Computed values

Crystal; Symmetry; System; Theory; Remark; Result
K₃PmSb₂Te₆; C2/m; -; HSE06 hybrid DFT; 4f levels left out; "computed minimum direct energy gap 2.13 eV; computed Eg^SOC 1.81 eV; computed minimum direct band gap with spin-orbit coupling 2.01 eV"
(110) Gd₂Cu₂Cd surface; P4/mbm; terminated by 2 Cd, with Gd beneath and, on the other side, Gd-terminated, with Cu beneath; r2SCAN meta-GGA; -; "average surface formation energy 1.22 J/m^2; directionally averaged mean tensile surface stress f 0.4 N/m"
La₇Ni₅In₆Ge₃; P-6; -; r2SCAN meta-GGA; -; "elastic stiffness C11 113 GPa; elastic stiffness C12 47.9 GPa; elastic stiffness C13 58.9 GPa; elastic stiffness C33 109 GPa; elastic stiffness C44 42.6 GPa"
film of WC (10-10) (P-6m2) on KYS₂ (0001) (R-3m); -; -; r2SCAN+rVV10 with HSE06 band edges; this method failed a lab check: a barrier's change between two metals on one substrate; "electron Schottky barrier 2.96 eV; hole Schottky barrier 0.297 eV"
AmAs; R-3m; -; HSE06 hybrid DFT; not the ground state; "DOS within ~0.4 eV of EF 0.785 states/eV per atom; maximum site-projected spin moment 6.177 μ_B"
Rb₂NpSnSe₄; P2/m; -; r2SCAN+rVV10; -; "electron DOS mass mde 9.4 m0; NC (300 K) 7.2e+20 per cm³; energy separation to the next conduction band of the same spin 0.00 eV; hole effective mass 0.82 m0; density of states effective mass of holes 1.1 m0; Nv at 300 K 2.8e+19 per cm³"
Au2ZnSn2; P21/m; -; r2SCAN meta-GGA; -; "elastic stiffness C11 85.2 GPa; elastic stiffness C12 56.7 GPa; elastic stiffness C13 62.9 GPa; elastic stiffness C22 98.5 GPa; elastic stiffness C23 80.8 GPa; elastic stiffness C33 109 GPa"
Ba₂FePbO₆; Fm-3m; -; HSE06 hybrid DFT; not the ground state; "DOS within ~0.2 eV of EF 0.093 states/eV per atom; near-EF spin polarization 100 %; maximum site-projected spin moment 3.658 μ_B"
Bi₆WO₁₂; R-3; -; r2SCAN meta-GGA; -; "αe 2.26; polaron binding energy E_pol (electron) 133 meV; electron effective mass including polaronic renormalisation 1.5 m0; hole Fröhlich parameter αh 2.61; Eb (hole polaron) 157 meV; polaron effective mass mp* (holes) 2.2 m0"
CsCdAuS₂; Cmme; at T = 300 K; r2SCAN+rVV10; -; "frequency at 50% cumulative lattice thermal conductivity 30 cm⁻¹; frequency at 90% cumulative lattice thermal conductivity 92 cm⁻¹"
Sc₂Se₃; Immm; at T = 300 K; r2SCAN meta-GGA; -; "frequency at 50% cumulative lattice thermal conductivity 52 cm⁻¹; frequency at 90% cumulative lattice thermal conductivity 150 cm⁻¹"
TiSi₂C₃; P3m1; at 15 GPa; r2SCAN meta-GGA; -; volume change -6.338 %
m-HfO₂; -; pair made of zirconium at the hafnium position and an interstitial lithium atom; HSE06 hybrid DFT; "some electrons of Zr_Hf–Li_i(-1) may be the host's own; shallow levels aren't counted"; lowest charge at which the defect is stable -1 e
Rb₃LaPm₂S₆; C2/m; -; r2SCAN+rVV10 shifted to the HSE06 gap; 4f levels left out; "absorption threshold for vertical transitions at α = 1 μm⁻¹ 3.63 eV; computed blueshift of the absorption onset from the bandgap 0.38 eV; absorption threshold for vertical transitions at α = 10 μm⁻¹ 3.75 eV; α_dir(589 nm) 0.00 per μm; theoretical maximum power conversion efficiency of a 0.5 μm thick solar cell from direct absorption 0.7 %"
(210) β-FeB surface; -; B-terminated, with Fe beneath; r2SCAN meta-GGA; -; surface energy per unit area 2.2 J/m^2
Lu₄InGaN₆; P2/m; -; GGA-PBEsol; -; lowest q = 0 optical phonon frequency ν_opt (minus sign if imaginary) 48.42 cm⁻¹